Simulation summary

With r2SCAN, we obtain for ScMgCo in I4mm an interband ε2 at 3 eV of 14 and an interband ε2 at 5 eV of 6.0.
With HSE06, we obtain for substitutional Mg on the Ga site (Mg_Ga) in Ga₂SiSe in I4̄2d a charge-state transition level (0/−1) referenced to the VBM of 0.58 eV and a charge-state transition level (0/−1) under the CBM of 1.18 eV.
With r2SCAN, we obtain for V₄GaS₈ in F4̄3m a zz component of the Ga electric-field-gradient tensor in its principal axis system of 0.00 ×10²¹ V/m², a zz component of the V electric-field-gradient tensor in its principal axis system of -0.28 ×10²¹ V/m², an EFG asymmetry parameter η at the V site of 0.00, a V quadrupolar coupling magnitude of 0.352 MHz and a highest-frequency V NQR line of 0.075 MHz.
With r2SCAN, we obtain for VTiSe₃ in R3̄ a mean V spin magnetic moment including the spin polarization it induces of 2.69 μB.
With HSEsol, we obtain for Y₂SeH₄ in R3̄m a lowest zone-centre optic mode frequency (negative when imaginary) of 116.3 1/cm.
Calculations on Fe₂Ca₅N₆ in C2/c (double counting: following, bands: pbesol, kelvin: 600) with PBEsol+DMFT at 600 K, paramagnetic yield a charge gap of the paramagnetic DMFT solution of 0.0 eV, a long-time local moment from DMFT of 1.66 μB and an equal-time local moment from DMFT of 2.28 μB.
Calculations on Sn₂Pd₄Sr₃ in C2/m with r2SCAN yield a first-neighbor distance r(Pd–Sn) of 2.69 Å and a first-neighbor distance r(Sr–Pd) of 3.13 Å.
With r2SCAN+rVV10, we obtain for P63/mmc Ti(10-10) on P63mc BeO(11-20) a shortest nearest-neighbor distance across the interface of 2.06 Å and an interfacial dipole energy of 0.663 eV.
Calculations on AmCl₃·6H₂O in P2/c with r2SCAN+rVV10 yield a magnetization of 0.29 T.
With r2SCAN, we obtain for OsCrKO₆ in P312 an energy above the convex hull of 99 meV per atom, an E_coh per atom of 4.87 eV per atom, a density of 4.74 g cm⁻³ and a formation enthalpy with spin-orbit coupling of -1.589 eV per atom.
With r2SCAN, we obtain for AlNbTi₂ in Fm3̄m a bulk elastic modulus of 128 GPa.
Calculations on TlAc2OsO8 in P-1 with r2SCAN yield an atomic volume of 15 Å³/atom.
With r2SCAN, we obtain for the (103) surface of La2Ni4AlSi3 in P-4m2 (no spin) an E_surf of 1.4 J/m^2.
Calculations on NpIn₂Ca₃N₆ in C2/m with r2SCAN shifted to the HSE06 gap yield a zero-frequency electronic refractive index of 2.63, an optical dielectric constant of 6.89, a n at 589 nm of 2.84, a long-wavelength birefringence of 0.140, a birefringence at 589 nm of 0.213 and an Abbe number of 7.6.
Calculations on Ti₂MgO₅ in Cmc2₁ with r2SCAN yield an elastic constant C44 of 74.3 GPa, an elastic constant C55 of 103 GPa and an elastic constant C66 of 45.6 GPa.
Calculations on rhombohedral YOF in R3̄m with HSE06 with spin-orbit coupling where it matters, averaged at 300 K, over all directions yield a direction-averaged hole mass from HSE06 of 2.75 mₑ.